| compound | symmetry | system | method | remark | transition level above valence band (+3/+2) [eV] | transition level below conduction band (+3/+2) [eV] | transition level above valence band (+2/+1) [eV] | transition level below conduction band (+2/+1) [eV] | transition level above valence band (+1/-1) [eV] | transition level below conduction band (+1/-1) [eV] |
|---|---|---|---|---|---|---|---|---|---|---|
| orthorhombic YSi₃N₅ | P2₁2₁2₁, #19 | Si_N, 4a site at (0.18, 0.7, 0.7) | r²SCAN with HSE06 band edges | further charges may be stable | 1.24 | 3.91 | 1.70 | 3.44 | 2.86 | 2.29 |